| Crystal | Symmetry | Theory | CV at 50 K [J/(mol K)] | CV at 100 K [J/(mol K)] | CV at 200 K [J/(mol K)] | CV at 298 K [J/(mol K)] | CV at 600 K [J/(mol K)] | CV at 1000 K [J/(mol K)] |
|---|---|---|---|---|---|---|---|---|
| orthorhombic Cu₂ZnGeTe₂S₂ | Fmm2 | r²SCAN | 68.0 | 129.6 | 175.2 | 187.2 | 196.8 | 198.4 |